compound & space group & case & functional & remark & result \\
\hline
NiMn$_2$O$_6$ & P-31m, trigonal & - & r2SCAN+U & - & magnetic moment 0.22 μ_B/atom \\
C-type scandium(III) oxide & - & $\mathrm{C_{O}}$ & DD-RSH-CAM & - & transition level (4+/3+) above E$_v$ 3.53 eV; transition level (4+/3+) below E$_c$ 3.76 eV; triple donor level (3+/2+) above E$_v$ 3.60 eV; triple donor level (3+/2+) below E$_c$ 3.68 eV; double donor level (2+/1+) above E$_v$ 4.00 eV; double donor level (2+/1+) below E$_c$ 3.29 eV \\
half-Heusler zirconium nickel stannide & - & - & PBEsol & - & heat of formation -0.75 eV/atom \\
Ge$_2$SiC & P3m1, trigonal & - & PET-MAD-S 1.6 (machine-learned potential) & - & heat of formation 0.42 eV/atom \\
Y2Te5 & Cmcm & - & r2SCAN+rVV10 & - & average Bader charge of Y 1.82 e; average Bader charge of Te -0.73 e \\
Ti₄AuInN₂ & No. 187 & - & PBEsol with spin–orbit coupling & - & root-mean-square Fermi velocity 0.28 ×10⁶ m/s; ω$_{log}$ 27 meV; ħω̄_2 37 meV; electron-phonon coupling constant λ times mean square phonon energy 470 meV²; phonon energy at 50% of the integrated e-ph coupling strength λ 31 meV; phonon cutoff energy 75 meV \\
LaRh$_2$GaSi & I4mm, tetragonal & - & r²SCAN & - & L* 73; color coordinate a* 5; colour coordinate b* -4; C* value in CIELAB color space 6 \\
BaCr$_2$O$_4$ & Pmmn, orthorhombic & - & r2SCAN+U shifted to the HSE06 gap & - & n$_∞$ 2.02; high-frequency relative permittivity 4.10; 589 nm refractive index 2.07; birefringence Δn at long wavelengths 0.039; birefringence at 589 nm 0.046; Abbe number V$_d$ 30 \\
Ga$_5$AlSb$_6$ & P31m, trigonal & - & AM05 & doubtful: it includes the strain energy of another functional's geometry & heat of formation -0.13 eV/atom \\
SrUN$_2$ & R-3m, rhombohedral & - & HSE06 & - & calculated band gap 0.00 eV \\
cesium hydroselenate (CsHSeO$_4$) & P2$_1$/c, monoclinic & - & r²SCAN & - & phonon free energy at 50 K 96 meV per atom; phonon free energy at 100 K 92 meV per atom; phonon free energy at 200 K 75 meV per atom; phonon free energy at 298 K 51 meV per atom; phonon free energy at 600 K -54 meV per atom; phonon free energy at 1000 K -243 meV per atom \\
Zn$_4$TeSe$_2$S & I-42m, tetragonal & free carriers (electrons) & r2SCAN with spin–orbit coupling & - & maximum PF/τ at room temperature 1.5 ×10¹⁰ W/(m K² s); maximum PF/τ at 600 K 4.0 ×10¹⁰ W/(m K² s); maximum PF/τ at 900 K 7.2 ×10¹⁰ W/(m K² s) \\
CoNiCu & I4mm & - & HSE06 & - & minimum optical phonon frequency ω$_{min}$ at the Γ point (imaginary modes negative) 144.2 cm^-1 \\
D022 TaPd3 & I4/mmm & Sn substituting for Pd (site 2 of 2), 1 in 27 & SCAN+rVV10 & doubtful: it includes the strain energy of another functional's geometry & substitution energy 1.23 eV \\
SbGaAlAs$_3$ & C222$_1$, orthorhombic & - & MACE-MPA-0 (machine-learned potential) & doubtful: it relaxed to a cell whose proportions differ from the given one's by over 8%; without LO-TO splitting & highest Γ-point phonon frequency 319 cm^-1 \\
Sn$_3$Si$_2$Ge & Imm2, orthorhombic & - & PET-OMat-S+D3(BJ) (machine-learned potential) & - & V/N 27.5 Å^3/atom \\
Ba$_2$Ni$_3$Fe$_8$Sb$_2$O$_{22}$ & C2/m, monoclinic & - & r2SCAN+U & - & zz component of the Ba electric-field-gradient tensor in its principal axis system 0.87 ×10²¹ V/m²; (V$_{xx}$ − V$_{yy}$)/V$_{zz}$ at the Ba site 0.11; magnitude of the Ba quadrupole coupling constant 4.97 MHz; highest zero-field quadrupole resonance frequency of the Ba nuclei 2.49 MHz; zz component of the Sb electric-field-gradient tensor in its principal axis system 3.20 ×10²¹ V/m²; (V$_{xx}$ − V$_{yy}$)/V$_{zz}$ at the Sb site 0.46 \\
Al(SO$_4$)(OH) & C2/c, monoclinic & - & r²SCAN & - & average Bader charge of Al 2.63 e; average Bader charge of H 0.62 e; average Bader charge of S 4.17 e; average Bader charge of O -1.48 e \\
Be$_6$S$_5$O & P31m, trigonal & - & HSE06+BSE & - & BSE refractive index at 589 nm 2.434 \\
Ba$_3$SrNi$_4$O$_8$ & Imm2, orthorhombic & +1% uniaxial strain along [001], other dimensions held & AM05 & doubtful: the gap is so narrow that the bands may be crossed or inverted & calculated band gap 0.11 eV \\
C$_8$H$_8$CoN$_4$O$_2$S$_2$(0 1 0) slab & P2$_1$/c, monoclinic & terminated by H over H and C & r2SCAN+rVV10 & - & on-site magnetic moment μ of the outermost Co atoms 2.44 μB \\
Ba3AuGa & C2/m & - & r²SCAN & - & V/N 42.7 Å^3/atom \\
RbFe$_2$Br$_8$ & C2/m, monoclinic & - & r²SCAN & - & T$_{ord}$ (mean field) 200 K \\
Mg$_2$InSn$_2$ & P4/mbm, tetragonal & - & r²SCAN & - & density of states at the Fermi energy 0.34 per eV per atom \\
RaB2SnO6 & R-3 & P substituting for O, 1 in 18 & PBEsol & doubtful: the cell isn't fully relaxed & calculated largest energy gap near the Fermi level 1.531 eV; calculated HOMO-LUMO gap 0.991 eV \\
lanthanum zirconium oxide pyrochlore & - & $\mathrm{Vac_{Zr}}$ & r2SCAN with HSE06 band edges & - & number of unpaired electrons (q = +4) 0.00; number of unpaired electrons (q = +1) 1; number of unpaired electrons (q = -1) 1; number of unpaired electrons (q = -2) 0.00; number of unpaired electrons (q = -4) 0.00 \\
3R-zirconium(II) chloride & - & - & PBE0 & - & calculated lowest direct bandgap 2.87 eV \\
monoclinic HfO2 & P21/c & La on Hf's site next to Sn on Hf's site & PBE0 & the host may rearrange around La_Hf–Sn_Hf(+1) & double donor level (2+/1+) above E$_v$ 0.60 eV; donor level (1+/0) above E$_v$ 0.69 eV \\
distrontium diborate (Sr$_2$B$_2$O$_5$) & P2$_1$/c, monoclinic & (2 1 1) slab, terminated by 2 O over 2 O and Sr$_2$B$_2$O$_2$, from the bulk band edges & r²SCAN & - & E$_{vac}$ − E$_{VBM}$ 5.73 eV \\
Rb$_2$La$_2$IrO$_7$ & R-3c, rhombohedral & - & r²SCAN & - & heat of formation -2.31 eV/atom \\
ZrAs2O7 & P21/c & - & r2SCAN shifted to the HSE06 gap & - & absorption threshold for vertical transitions at α = 1 μm⁻¹ 6.45 eV; calculated absorption onset energy minus bandgap 0.33 eV; absorption threshold for vertical transitions at α = 10 μm⁻¹ 6.88 eV; direct-transition absorption coefficient α(589 nm) 0.00 per μm; ideal solar cell efficiency for a 0.5 μm thick absorber with direct absorption only 0.0 % \\
Hf2ZrC2 & R-3m & - & Meep, on r2SCAN & - & WGP ER (λ = 248 nm) 34.7 dB; WGP transmittance at 248 nm 44 % \\